First-principles data

According to r2SCAN, FeCoRh₆ [P4/mmm] has a d(log moment)/d(log volume) of 0.71 and a bulk modulus under hydrostatic loading of 248 GPa.
At the r2SCAN level, Ti5Rh4Au [Pmmm] shows a d(log moment)/d(log volume) of 1.78 and a bulk modulus under hydrostatic loading of 186 GPa.
At the r2SCAN level, Sc₆FeTe₂ [P-62m] shows a d(log moment)/d(log volume) of 0.99 and a bulk modulus under hydrostatic loading of 70.3 GPa.
At the r2SCAN level, B2 YIr shows a d(log moment)/d(log volume) of 4.76 and a bulk modulus under hydrostatic loading of 138 GPa.
According to r2SCAN, Co₃Pt₂ [Fdd2] has a d(log moment)/d(log volume) of 0.36 and a bulk modulus under hydrostatic loading of 217 GPa.
At the r2SCAN level, Y₂MnPdC [P4/mmm] shows a d(log moment)/d(log volume) of 0.89 and a bulk modulus under hydrostatic loading of 99.7 GPa.
According to r2SCAN, MnRh₄Ge₂ [R-3m] has a d(log moment)/d(log volume) of 0.43 and a bulk modulus under hydrostatic loading of 199 GPa.
According to r2SCAN, SnIrO₄ [Cmmm] has a d(log moment)/d(log volume) of 0.44 and a bulk modulus under hydrostatic loading of 230 GPa.
According to r2SCAN, Hf2MoB6 [P6/mmm] has a d(log moment)/d(log volume) of 2.13 and a bulk modulus under hydrostatic loading of 267 GPa.
At the r2SCAN+U level, Ni₂Rh₃O₈ [C2/m] shows a d(log moment)/d(log volume) of 0.54 and a bulk modulus under hydrostatic loading of 134 GPa.
According to r2SCAN, La₉YMg₂ [P4/mmm] has a d(log moment)/d(log volume) of 4.35 and a bulk modulus under hydrostatic loading of 27.0 GPa.
At the r2SCAN level, CrPt5As [P4/mmm] shows a d(log moment)/d(log volume) of 0.40 and a bulk modulus under hydrostatic loading of 213 GPa.
At the r2SCAN level, Ba₂YPtO₆ [Fm-3m] shows a d(log moment)/d(log volume) of 0.12 and a bulk modulus under hydrostatic loading of 148 GPa.
According to r2SCAN+U, BiCoF₆ [P-1] has a d(log moment)/d(log volume) of -0.02 and a bulk modulus under hydrostatic loading of 16.1 GPa.
At the r2SCAN level, Sr₃IrAg [C2/m] shows a d(log moment)/d(log volume) of -0.50 and a bulk modulus under hydrostatic loading of 17.4 GPa.
At the r2SCAN+rVV10 level, Nb₅S₈ [P312] shows a d(log moment)/d(log volume) of 1.17 and a bulk modulus under hydrostatic loading of 77.0 GPa.